compound; system; method; remark; trap level σ over sites (vertical transition 0 → +1, energies from Ev) [eV]
amorphous Si–N–O (40 at.% Si, 40 at.% N and 20 at.% O); Bi-for-Si substitution (Bi_Si); HSE06; "this method missed its lab check in oxides; a learned potential made the glass; only 2 of 6 sites gave a value"; 0.99